Simulation summary

* Na3Lu4AuO8 (space group R-3m, rhombohedral): r²SCAN volume of the unit cell (hexagonal axes) 655.7 Å³, number of formula units Z 3, volume per atom 13.66 Å³
* PbO (space group Fm-3m): SCAN volume of the conventional unit cell (8 atoms) 141.3 Å³
* Cu2HgIn3 (space group Pmma, orthorhombic): r²SCAN volume of the conventional unit cell 247.4 Å³, number of atoms in the cell 12, volume per atom 20.62 Å³
* SrSbNO2 (space group Ima2, orthorhombic): r²SCAN unit cell volume 262.7 Å³, number of atoms in the cell 20, volume per atom 13.14 Å³